Computed values

crystal; symmetry; theory; remark; total spin moment [μB/formula unit]
Ga3Cr2V3; Imm2; r2SCAN; -; 2.36
CdCuPr; P-62m; r2SCAN; 4f moments left out; 0.00
FeScF6; R-3; PBEsol+SOC; other calculations of this phase find no net moment; 5.00
rock-salt EuSe; Fm-3m; revPBE+D3; -; 7.0
AuIr2La3; R-3c; r2SCAN; -; 0.00
NpCoPt; Imma; r2SCAN; -; 2.92
In2YGdO6; Cm; PBE; another spin order may be lower; 7.0
CaCoSb2; P4/nmm; HISS; another spin order may be lower; 1.86
MnAgBaCl6; P-31c; r²SCAN+U+rVV10; -; 4.00
TiHf3Br10I2; Cm; LDA; another spin order may be lower; 1.01
GaLiTe2; P41212; r2SCAN; -; 0.00
MgCuP; Pnma; r²SCAN+rVV10; -; 0.00
RhFeAc2O6; P21/c; r²SCAN+U; -; 0.00
Cu3NbTe2Se2; Cmm2; r²SCAN+rVV10; -; 0.00
GaSiSe3; R-3; r²SCAN+rVV10; -; 0.00
Fe4YBaO7; P21; r²SCAN+U; -; 1.00
SnLa2Te4; I-42d; r²SCAN+rVV10; -; 0.00
Zr4VO3N2; R-3m; r2SCAN; another spin order may be lower; 2.31
NbTaO5; Cm; PBE+D3; -; 0.00
rhombohedral perovskite TiHgO3; R3c; HSE06; -; 0.00
BeTi4N2; Cmcm; r2SCAN; -; 0.00
PdCs2As2; Cmcm; r²SCAN+rVV10; -; 0.00
Mn2CaSi2N; I4/mmm; MS-PBEl; not the ground state; 4.40
Sn2Fe3Mn3; P-6m2; PBEsol; another spin order may be lower; 11.06
AlBe2MgP3; P63; r2SCAN; -; 0.00
GaIrCoNb; F-43m; r2SCAN; -; 2.0
TaAgSb2Te6; P-1; r²SCAN+rVV10; -; 0.00
Bi3SbSe6; Cm; r²SCAN+rVV10; -; 0.00
La6AgSb5; Cmcm; r2SCAN; -; 0.00
tetragonal CsN3; I4/mcm; r²SCANh; -; 0.00
TiMnRuSn; F-43m; MVS; "doubtful; another spin order may be lower"; 2.76
Pt3FeB4; Pmm2; r2SCAN; another spin order may be lower; 1.70